{"compound": "Fe2Ga", "space_group": "I4/mmm", "method": "DFT (r2SCAN)", "shear elastic modulus [GPa]": 66, "E [GPa]": 173}
{"compound": "Mn2InSbO6", "space_group": "R3", "method": "r2SCAN+U", "shear elastic modulus [GPa]": 56, "E [GPa]": 150}
{"compound": "Bi2(SeO4)(TeO3)2", "space_group": "C2/c", "measured": "density 6.807 g/cm³ (calculated from unit cell, X-ray)", "method": "DFT (r2SCAN)", "shear elastic modulus [GPa]": 21.5, "E [GPa]": 53.9, "Poisson coefficient": 0.25, "mass per unit volume [g/cm3]": 6.49, "K [GPa]": 34.2, "universal anisotropic index": 1.4}
{"compound": "Nd2MgO3", "space_group": "Immm", "method": "DFT-PBEsol", "shear elastic modulus [GPa]": 85, "E [GPa]": 211}
{"compound": "Ba2RuIrSi2", "space_group": "P-4m2", "method": "r2SCAN+rVV10", "shear elastic modulus [GPa]": 21.8, "E [GPa]": 53.6, "Poisson coefficient": 0.23, "mass per unit volume [g/cm3]": 6.21, "K [GPa]": 22.6, "universal anisotropic index": 7.6}
{"compound": "C14H10F2N2", "space_group": "P21/c", "method": "r2SCAN+rVV10", "shear elastic modulus [GPa]": 5.7, "E [GPa]": 14.9, "Poisson coefficient": 0.31, "mass per unit volume [g/cm3]": 1.52, "K [GPa]": 12.1, "universal anisotropic index": 5.1}
{"compound": "CaCu5-type GdCu5", "method": "DFT (r2SCAN)", "shear elastic modulus [GPa]": 45.1, "E [GPa]": 120, "Poisson coefficient": 0.33, "mass per unit volume [g/cm3]": 8.95, "K [GPa]": 121, "universal anisotropic index": 0.04}
{"compound": "BaCuF6", "space_group": "P-1", "method": "DFT (r2SCAN)", "shear elastic modulus [GPa]": 21.0, "E [GPa]": 54.6, "Poisson coefficient": 0.30, "mass per unit volume [g/cm3]": 4.86, "K [GPa]": 44.4, "universal anisotropic index": 1.9}
{"compound": "Ti2SnO6", "space_group": "P-31m", "method": "r2SCAN+U", "shear elastic modulus [GPa]": 119, "E [GPa]": 303}
{"compound": "Sc2Se3", "space_group": "R-3m", "method": "r2SCAN+rVV10", "shear elastic modulus [GPa]": 22, "E [GPa]": 55}
{"compound": "LiCd2AlTe4", "space_group": "I-4", "method": "r2SCAN+rVV10", "shear elastic modulus [GPa]": 14.3, "E [GPa]": 37.9, "Poisson coefficient": 0.33, "mass per unit volume [g/cm3]": 5.02, "K [GPa]": 37.1, "universal anisotropic index": 0.77}
{"compound": "Ca3Au4", "space_group": "R-3", "method": "DFT (r2SCAN)", "shear elastic modulus [GPa]": 17.8, "E [GPa]": 48.4, "Poisson coefficient": 0.36, "mass per unit volume [g/cm3]": 9.29, "K [GPa]": 58.4, "universal anisotropic index": 0.43}
{"compound": "Cu2MgO4", "space_group": "I41/amd", "method": "r2SCAN+U", "shear elastic modulus [GPa]": 28, "E [GPa]": 77}
{"compound": "Y3ScPd4", "space_group": "Pmmm", "method": "DFT (r2SCAN)", "shear elastic modulus [GPa]": 35.4, "E [GPa]": 95.1, "Poisson coefficient": 0.34, "mass per unit volume [g/cm3]": 7.45, "K [GPa]": 101, "universal anisotropic index": 0.07}
{"compound": "Bi4O7", "space_group": "P-1", "method": "r2SCAN+rVV10", "shear elastic modulus [GPa]": 43, "E [GPa]": 111}
{"compound": "MgNiRhO4", "space_group": "Imma", "method": "r2SCAN+U", "shear elastic modulus [GPa]": 56.5, "E [GPa]": 152, "Poisson coefficient": 0.35, "mass per unit volume [g/cm3]": 5.52, "K [GPa]": 169, "universal anisotropic index": 0.67}
{"compound": "CaSc2MgAu4", "space_group": "R-3m", "method": "DFT (r2SCAN)", "shear elastic modulus [GPa]": 31.0, "E [GPa]": 81.5, "Poisson coefficient": 0.31, "mass per unit volume [g/cm3]": 9.84, "K [GPa]": 66.1, "universal anisotropic index": 1.3}
{"compound": "ZnOsO4", "space_group": "Cmmm", "method": "DFT (r2SCAN)", "shear elastic modulus [GPa]": 77, "E [GPa]": 204}
{"compound": "La3NiRh2In2Sn", "space_group": "Amm2", "method": "DFT (r2SCAN)", "shear elastic modulus [GPa]": 31.3, "E [GPa]": 84.0, "Poisson coefficient": 0.34, "mass per unit volume [g/cm3]": 8.35, "K [GPa]": 88.8, "universal anisotropic index": 0.25}
{"compound": "Ag2BeSnTe4", "space_group": "I-42m", "method": "r2SCAN+rVV10", "shear elastic modulus [GPa]": 16.2, "E [GPa]": 43.6, "Poisson coefficient": 0.35, "mass per unit volume [g/cm3]": 5.95, "K [GPa]": 48.3, "universal anisotropic index": 0.86}
{"compound": "Hf3NiIr2ZnAl2", "space_group": "Amm2", "method": "DFT (r2SCAN)", "shear elastic modulus [GPa]": 61.5, "E [GPa]": 165, "Poisson coefficient": 0.34, "mass per unit volume [g/cm3]": 12.4, "K [GPa]": 169, "universal anisotropic index": 3.3}
{"compound": "CaPtO2", "space_group": "C2/m", "method": "DFT (r2SCAN)", "shear elastic modulus [GPa]": 59, "E [GPa]": 153}
{"compound": "MgCdZn2Te4", "space_group": "I-42m", "method": "r2SCAN+rVV10", "shear elastic modulus [GPa]": 17.7, "E [GPa]": 47.1, "Poisson coefficient": 0.33, "mass per unit volume [g/cm3]": 5.22, "K [GPa]": 45.7, "universal anisotropic index": 0.76}
{"compound": "Hf5ZrC4", "space_group": "C2/m", "method": "DFT (r2SCAN)", "shear elastic modulus [GPa]": 99.1, "E [GPa]": 251, "Poisson coefficient": 0.27, "mass per unit volume [g/cm3]": 11.4, "K [GPa]": 177, "universal anisotropic index": 0.71}